Computed values

[DFT (r2SCAN)] Sc7Mg2Co2 in Imm2: mean sphere-integrated spin moment per Co atom = 0.89 μ_B